Within r²SCAN with spin–orbit coupling, holes in hexagonal antiperovskite Ba3SbN (P63/mmc) (remark: The undoped crystal's own electrons and holes change the coefficient by 10 μV/K or more up to 10¹⁸ per cm³ at 900 K, and the second set's often at heavier doping and lower temperature too. Those values hang on the gap, and on giving electrons and holes the same relaxation time. r2SCAN usually makes a gap too narrow. HSE06 gives these bands a gap of 1.30 eV) is found to have a Seebeck coefficient at room temperature and a carrier concentration of 1e+18 cm⁻³ of 336 uV/K, a Seebeck coefficient at room temperature and a carrier concentration of 1e+19 cm⁻³ of 160 uV/K, a Seebeck coefficient at room temperature and a carrier concentration of 1e+20 cm⁻³ of 68 uV/K and a Seebeck coefficient at room temperature and a carrier concentration of 1e+21 cm⁻³ of 45 uV/K.